## Au2Zn3 (No. 43)
r2SCAN results
ΔEf: -0.17 eV/atom

## Sr5VSb4 (C2)
r2SCAN results
ΔEf: -1.06 eV/atom

## Sc3Pt2Zn (No. 164)
r2SCAN results
ΔEf: -1.04 eV/atom

## AgAl (No. 38)
HSE06 results
ΔEf: -0.01 eV/atom

## NiAgRu3 (Cm)
PBEsol results
ΔEf: 0.33 eV/atom

## LaRhAl4Si2 (No. 123)
r2SCAN results
ΔEf: -0.68 eV/atom

## lithium iron(III) phosphate (No. 148)
r²SCAN+U results
ΔEf: -2.38 eV/atom

## SnSi5 (No. 119)
r2SCAN results
ΔEf: 0.10 eV/atom

## tantalum tetrachloride (No. 12)
LAK results
ΔEf: -1.66 eV/atom
lab value: formation enthalpy -705 kJ/mol, or -1.461 eV/atom (monoclinic, 298 K)

## Pd3Cu4Au (No. 123)
r2SCAN results
ΔEf: -0.12 eV/atom

## AsSb (No. 194)
r²SCAN+rVV10 results
ΔEf: 0.16 eV/atom

## CuIn3P2S2 (No. 115)
LDA results
ΔEf: -0.39 eV/atom